stillwellite-type PrGeBO₅ (P3₁, #144) / DFT-r2SCAN / αe 2.19 / stabilisation energy of the electron polaron 142 meV / polaron mass for electrons 0.80 m0 / Fröhlich coupling constant α for holes 7.61 / mean longitudinal optical phonon energy 63 meV
BaGaF₅ (P2₁2₁2₁, #19) / DFT-r2SCAN / αe 4.64 / stabilisation energy of the electron polaron 197 meV / polaron mass for electrons 1.9 m0 / mean longitudinal optical phonon energy 40 meV
MgC₂S₂O₆F₆ (R3̄, #148) / r²SCAN+rVV10 and r²SCAN / αe 2.52 / stabilisation energy of the electron polaron 189 meV / polaron mass for electrons 1.8 m0 / Fröhlich coupling constant α for holes 10.2 / mean longitudinal optical phonon energy 72 meV
Ca₂ZrS₄ (Pbam, #55) / DFT-r2SCAN / αe 2.62 / stabilisation energy of the electron polaron 91 meV / Fröhlich coupling constant α for holes 2.65 / h⁺ polaron binding energy 90 meV / mean longitudinal optical phonon energy 33 meV
Sr2Bi2O5 (Pnma) / DFT-r2SCAN / αe 2.14 / stabilisation energy of the electron polaron 108 meV / polaron mass for electrons 1.0 m0 / Fröhlich coupling constant α for holes 3.64 / h⁺ polaron binding energy 188 meV / mean longitudinal optical phonon energy 49 meV
CsRb₂SiF₇ (P4/mbm, #127) / DFT-r2SCAN / αe 5.02 / stabilisation energy of the electron polaron 169 meV / polaron mass for electrons 1.9 m0 / mean longitudinal optical phonon energy 31 meV
Ca₄PtO₆ (R3̄c, #167) / DFT-r2SCAN / αe 4.42 / stabilisation energy of the electron polaron 262 meV / mean longitudinal optical phonon energy 55 meV
Hf₃SiO₈ (I4̄2m, #121) / DFT-r2SCAN / αe 3.35 / stabilisation energy of the electron polaron 244 meV / polaron mass for electrons 3.6 m0 / Fröhlich coupling constant α for holes 4.21 / h⁺ polaron binding energy 311 meV / polaron-renormalized hole effective mass 7.4 m0
SrBi₂Ta₂O₉ (Cmc2₁, #36) / r²SCAN+rVV10 and r²SCAN / αe 3.31 / stabilisation energy of the electron polaron 229 meV / mean longitudinal optical phonon energy 66 meV
HfGeS4 (Cmc21) / r²SCAN+rVV10 and r²SCAN / αe 0.647 / stabilisation energy of the electron polaron 23 meV / polaron mass for electrons 0.68 m0 / Fröhlich coupling constant α for holes 0.660 / h⁺ polaron binding energy 23 meV / polaron-renormalized hole effective mass 0.62 m0
CaZn(TeO3)2 (C2/c) / r²SCAN+rVV10 and r²SCAN / αe 5.11 / stabilisation energy of the electron polaron 251 meV / polaron mass for electrons 10 m0 / Fröhlich coupling constant α for holes 7.68 / mean longitudinal optical phonon energy 46 meV
SrZnCl₄ (I4₁/a, #88) / r²SCAN+rVV10 and r²SCAN / αe 3.28 / stabilisation energy of the electron polaron 82 meV / polaron mass for electrons 0.86 m0 / Fröhlich coupling constant α for holes 8.08 / mean longitudinal optical phonon energy 24 meV